Simulation summary

Formula; Symmetry; System; Functional; Remark; Result
SrLu₂Se₄; #227; -; GGA-PBEsol; without LO-TO splitting; highest zone-center phonon frequency 197 cm-1
AlN(0001) covered by TaC; -; -; r²SCAN; -; interface energy 1.62 J/m²
K₂MnNb₆Cl₁₈; #148; -; r2SCAN+U; -; elastic constant (C15) -1.7 GPa
dysprosium sesquisulfide (Dy₂S₃); #62; -; r²SCAN; -; "elastic constant (C11) 114 GPa; elastic constant (C12) 59.5 GPa; elastic constant (C13) 70.6 GPa; elastic constant (C22) 171 GPa; elastic constant (C23) 56.3 GPa; elastic constant (C33) 133 GPa"
Ni₃Si₂ (1 1 1); #63; slab: large; RPBE; -; adsorption energy of S by RPBE -1.44 eV
HfZrW₂Si₂; #42; -; PET-OMat-S (machine-learned potential); -; volume 16.3 Å³/atom
cubic Hf3N4; I-43d; neutral N vacancy, 28-atom cell, N-rich; SevenNet-l3i5 (machine-learned potential); -; formation energy 2.32 eV
Sc₄Mg₃Rh; #123; -; r²SCAN; -; "absorption of a small sphere in water (400 to 700 nm) 24 μm²/μm³; absorption of a small sphere in water (700 to 1350 nm) 7.3 μm²/μm³"